## Y3Cu3Sb4 [I-43d], vanadium substituting for Cu
r2SCAN with HSE06 band edges results
E(0/-) - E_VBM: 0.19 eV
E_CBM - E(0/-): 0.44 eV

## α-Al2O3 [R-3c], Ga on Al's site next to Mg on Al's site
HSE06 results
E(2+/+) - E_VBM: 0.18 eV
E_CBM - E(2+/+): 7.92 eV
E(+/0) - E_VBM: 0.28 eV
E_CBM - E(+/0): 7.83 eV
E(0/-) - E_VBM: 0.71 eV
E_CBM - E(0/-): 7.40 eV

## C6H7BrO3 [P212121], missing H atom (VH)
HSE06 results
remark: further charges may be stable
E(+/0) - E_VBM: 0.28 eV
E_CBM - E(+/0): 5.09 eV
E(0/-) - E_VBM: 3.44 eV
E_CBM - E(0/-): 1.92 eV

## zinc-blende GaAs, P interstitial (P_i)
DD-RSH-CAM results
E(0/-) - E_VBM: 1.03 eV
E_CBM - E(0/-): 0.50 eV